SnCd2GeAs4 in #82; r²SCAN+rVV10; volume of the unit cell (16 atoms): 422.9 Å³; volume per atom: 26.43 Å³